Sn₃Te₄ (tin telluride) (R3̄m, rhombohedral) by DFT (PBEsol) -> net magnetization 0.00 Bohr magnetons per atom
Li₈Th₃HfTe₁₂ (lithium thorium hafnium telluride) (C2, monoclinic) by DFT (r2SCAN) -> net magnetization 0.00 Bohr magnetons per atom
Ti₃C₂N (P3̄m1, trigonal) by DFT (r2SCAN) -> net magnetization 0.00 Bohr magnetons per atom
intermetallic Pd₇CuAu₄ (P1̄, triclinic) by DFT (r2SCAN) -> net magnetization 0.05 Bohr magnetons per atom
Al₂BiP (aluminum bismuth phosphide) (I4̄2d, tetragonal) by DFT (r2SCAN) -> net magnetization 0.00 Bohr magnetons per atom
InGa7Se20 (Cm) by rev-vdW-DF2 -> net magnetization 0.00 Bohr magnetons per atom
Hf₃TiN₅ (hafnium titanium nitride) (C2/m, monoclinic) by DFT (r2SCAN) -> net magnetization 0.00 Bohr magnetons per atom
Mo4Te5Se3 (R3m) by r2SCAN+rVV10 -> net magnetization 0.00 Bohr magnetons per atom
LaMnHfO₅ (lanthanum manganese hafnium oxide) (P31m, trigonal) by r2SCAN+U -> net magnetization 0.00 Bohr magnetons per atom
Y2Mn2FeCoGe4 (C222) by TM -> net magnetization 0.84 Bohr magnetons per atom
UOs₂Si₂ (uranium osmium silicide) (I4/mmm, tetragonal) by DFT (r2SCAN) -> net magnetization 0.00 Bohr magnetons per atom
Y6Co4NiPd (I4/mmm) by HISS -> net magnetization 0.21 Bohr magnetons per atom
ordered Fe₅Si₀.₅Ge₀.₅ (C2/m, monoclinic) by N12 -> net magnetization 1.59 Bohr magnetons per atom
U₂Mo₃Si₄ (uranium molybdenum silicide) (P2₁/c, monoclinic) by DFT (r2SCAN) -> net magnetization 0.47 Bohr magnetons per atom
La₁₁BiGa₂₀O₄₈ (lanthanum bismuth gallium oxide) (F222, orthorhombic) by hybrid DFT (HSE06) -> net magnetization 0.00 Bohr magnetons per atom
ordered RuBr₂.₅Cl₀.₅ (Amm2, orthorhombic) by r2SCAN+rVV10 -> net magnetization 0.00 Bohr magnetons per atom